Computed values

At the HSE06 level, KErPo2 (P63/mmc) (remark: doubtful) shows a theoretical VBM–CBM gap of 1.7 eV.
According to r2SCAN+U, rhombohedral Ra₂LaWO₆ (R3̄m) has a m_h (∥ ab) of 4.5 m₀ and a m*_h,∥c of 3.3 m₀.
At the PBE level, orthorhombic BiPS₄ (Ibca) shows a theoretical VBM–CBM gap of 1.5 eV.
According to r2SCAN+rVV10, triclinic C₁₄H₁₂BrNO (P1̄) has an energy above hull (E_hull) of 232 meV/atom, a cohesive energy of 5.07 eV atom⁻¹ and a crystallographic density D_x of 1.71 g/cm^3.
At the r²SCAN level, monoclinic Ca₂ZnSi (P2₁/m) shows a crystallographic density D_x of 2.92 g/cm^3, a formation energy with respect to competing phases of 27 meV/atom, a cohesive energy of 3.03 eV atom⁻¹ and a D(E_F) of 0.12 per eV per atom.
At the r²SCAN level, monoclinic Cu₂Ag₂Au₅ (C2/m) shows a mean interband ε″ (800–2500 nm) of 23.
According to r²SCAN, tetragonal HfRuPtAl (I4̄m2) has a wavelength of the reflectance dip of 440 nm and a reflectance at the dip of 43 %.
At the SOGGA level, tetragonal ScTiZr₆Cu₄ (I4mm) shows a mean atomic volume of 18 Å3/atom.
According to r2SCAN shifted to the HSE06 gap, monoclinic AuGeTeO₆ (C2/c) has a long-wavelength limit of the optical refractive index n_∞ of 2.30, a high-frequency dielectric constant ε_∞ of 5.28, an index of refraction at 589 nm of 2.96, a long-wavelength birefringence of 0.550, a Δn(589 nm) of 1.721 and an absorption threshold for vertical transitions at α = 1 μm⁻¹ of 2.24 eV.
At the HSE06 level, ZnIn2GeO6 (R3) shows a theoretical VBM–CBM gap of 3.2 eV.
According to r2SCAN+U+rVV10, monoclinic PbVI₄ (C2/m) has an intralayer hole effective mass of 1.7 m₀, a m_h* (DOS) of 1.0 m₀, a 300 K effective density of valence-band states N_V of 2.6e+19 per cm³, a VB1–VB2 splitting in the spin channel of the VBM of 0.35 eV and a magnitude of the VBM offset between spin channels of 0.40 eV.
At the MS0 level, tetragonal ZnHfN₂ (I4̄2d) (remark: doubtful) shows a hole effective mass m_h* harmonically averaged over directions of 1.044 m₀.
At the r2SCAN+D3(BJ) level, tetragonal BaAgPO₄ (I4̄) shows a softest optical mode frequency at q = 0 (negative if unstable) of -56.11 cm-1, a relative permittivity ε_r (electronic contribution, averaged over directions) of 2.743, a polarization-averaged long-wavelength refractive index of 1.656 and a birefringence (n_e − n_o) of -0.031.
According to r2SCAN+U, monoclinic Ca₃Mn₂Si₄O₁₄ (C2/c) has an average net Bader charge per Ca atom of 1.66 e, an average net Bader charge per Mn atom of 1.85 e, an average net Bader charge per Si atom of 3.31 e and an average net Bader charge per O atom of -1.57 e.
According to HSE06, monoclinic Y₅ScN₆ (C2/m) has a theoretical minimum direct band gap of 1.58 eV.
At the r2SCAN+rVV10 level, alpha-SrTa₂O₆(0 1 0) shows a surface formation energy of 1.3 J/m2.
According to TPSS, hexagonal KS (P6̄2m) has a hole effective mass m_h* harmonically averaged over directions of 1.965 m₀.
According to r²SCAN, tetragonal URu₂Si₂(1 0 0) (I4/mmm) (6.2-Å-thick slab) (remark: not the ground state) has a magnetization M of 0.5 μB per atom.
According to HSE06, tetragonal ordered Ga₀.₆In₀.₄Bi (I4̄m2) has a mean atomic volume of 35 Å3/atom.
According to r2SCAN+rVV10 shifted to the HSE06 gap, GeS (Cmcm) has a theoretical absorption onset relative to the band gap of 0.70 eV, an absorption threshold for vertical transitions at α = 10 μm⁻¹ of 1.86 eV, a direct optical absorption coefficient α at λ = 589 nm of 29 per μm and an ideal solar cell efficiency for a 0.5 μm thick absorber with direct absorption only of 13.8 %.
At the r2SCAN+U+rVV10 level, hexagonal Cs₃V₂Br₉ (P6₃/mmc) (temp. 300 K) shows a phonon frequency at which cumulative κ_lat reaches 50% of the total of 22 cm-1 and a phonon frequency at which cumulative κ_lat reaches 90% of the total of 56 cm-1.
According to PBEsol, chalcopyrite CuBS₂ (+1% [110] uniaxial strain, lateral dimensions fixed) has a static relative permittivity of 10.
At the PBE+D3 level, zircon-type LuVO₄ (remark: the highest of several in any direction) shows a LO phonon frequency at Γ of 944 cm-1.
At the r2SCAN+rVV10 with HSE06 band edges level, Teᵢ in orthorhombic ZnBeTe₂ (Pmn2₁) shows a 0–0 transition energy for hole capture starting from charge state -1 of 2.00 eV, a Franck-Condon shift d_FC for capture of a hole by a center of charge -1 of 0.55 eV, an emission peak energy for radiative hole capture in charge state -1 of 1.46 eV and an emission linewidth at 300 K for hole capture by the -1 charge state of 0.41 eV.